DFT results

| Compound | Space group | System | Functional | Remark | Result | expt. |
|---|---|---|---|---|---|---|
| NbS2 | P-6m2 | - | PBEsol+DMFT | - | electronic specific-heat coefficient γ 7.803 mJ/(mol K²) | NbS2 (phase not stated): Sommerfeld coefficient 10.71 mJ/(mol K²) |
| Cl6 Li1 Np1 Rb1 | P-31c, No. 163 | - | r2SCAN+rVV10 | - | vibrational contribution to the entropy at 50 K 78.3 J/(mol K); vibrational contribution to the entropy at 100 K 165.6 J/(mol K); vibrational contribution to the entropy at 200 K 290.7 J/(mol K); vibrational contribution to the entropy at 298 K 373.5 J/(mol K); vibrational contribution to the entropy at 600 K 525.6 J/(mol K); vibrational contribution to the entropy at 1000 K 639.0 J/(mol K) | - |
| N1 Si1 Zr3 | Cmcm, No. 63 | - | r2SCAN | - | ΔE_hull 0.0 meV atom⁻¹; cohesive energy 6.61 eV/atom; DOS at the Fermi level 0.43 per eV per atom; band value of the electronic specific heat coefficient 5.05 mJ/(mol K²); theoretical density 6.31 g cm⁻³ | - |
| B1 F4 N1 O3 S1 | P-1, No. 2 | - | a learned potential, harmonic, on a structure that the potential relaxed and DFT didn't | - | edge ratio ν_high/ν_low of the lowest-lying vibrational band gap predicted by an ML potential (1 for a gapless spectrum) 1.27; zero-point energy from a machine-learned potential 85.2 meV atom⁻¹; vibrational entropy at 298 K by a learned potential 277 J/(mol K) | - |
| Au1 Se4 Y5 | I4/m, No. 87 | - | r2SCAN | - | ΔE_hull 4 meV atom⁻¹; cohesive energy 5.25 eV/atom; DOS at the Fermi level 0.27 per eV per atom; band value of the electronic specific heat coefficient 6.4 mJ/(mol K²); theoretical density 6.48 g cm⁻³; formation energy E_f calculated with spin–orbit coupling (SOC) -1.846 eV/atom | - |
| Co4 Ga3 Ge1 | P4/mmm, No. 123 | -0.5% uniaxial strain along [110] | PBEsol+DMFT | - | electronic specific-heat coefficient γ 33.216 mJ/(mol K²) | - |
| B2 Ni1 W1 | Pm, No. 6 | - | PBEsol+DMFT | - | electronic specific-heat coefficient γ 4.416 mJ/(mol K²) | - |
| Ni1 Pt1 | R-3m, No. 166 | on the lattice of RuPt | PBEsol+DMFT | - | electronic specific-heat coefficient γ 25.12 mJ/(mol K²) | unstrained Pt0.5Ni0.5 (alloy, disordered fcc, Fm-3m): Sommerfeld coefficient 12.81 mJ/(mol K²) (polycrystal, disordered, low-temperature specific heat) |
| NH4I | P4/nmm | - | r2SCAN+rVV10 | - | vibrational contribution to the entropy at 50 K 18.6 J/(mol K); vibrational contribution to the entropy at 100 K 43.2 J/(mol K); vibrational contribution to the entropy at 200 K 81.0 J/(mol K); vibrational contribution to the entropy at 298 K 108.0 J/(mol K); vibrational contribution to the entropy at 600 K 162.6 J/(mol K); vibrational contribution to the entropy at 1000 K 213.6 J/(mol K) | NH4I (Fm-3m): standard entropy 113 J/(mol K) |
| La2 Ni2 Zn1 | P4/mbm, No. 127 | - | r2SCAN | - | ΔE_hull 25 meV atom⁻¹; cohesive energy 4.02 eV/atom; DOS at the Fermi level 0.63 per eV per atom; band value of the electronic specific heat coefficient 7.40 mJ/(mol K²); theoretical density 7.24 g cm⁻³ | - |
| amorphous Ge16Sb16Se68 (at.%) | - | - | r2SCAN+rVV10 | a learned potential made the glass | S_vib(300 K) 5.08 k_B per atom; E_ZPE 25.8 meV atom⁻¹ | - |
| B16 Nb15 Os1 | Cmm2, No. 35 | - | r2SCAN, harmonic | - | first phonon band gap edge ratio from r2SCAN (upper/lower, 1 when there is no gap) 1.48; zero-point energy EZP from r2SCAN phonons 72.7 meV atom⁻¹; lattice vibrational entropy (r2SCAN, T = 298 K) 518 J/(mol K) | - |